Calculated properties

Compound	Space group	System	Theory	Remark	Highest optical phonon frequency at Γ [cm-1]
monoclinic La₂CuPdO₆	P2₁/c	-	r2SCAN	has imaginary modes; without LO-TO splitting	556
orthorhombic Ba(O₂)₃	Pbca	-	r2SCAN	has imaginary modes; without LO-TO splitting	1394
Heusler TaCo₂Al	-	biaxially strained by -0.75% in the (001) plane	r2SCAN	without LO-TO splitting	333
Sr2EuAl	P4mm	-	SevenNet-0 (machine-learned potential)	without LO-TO splitting	169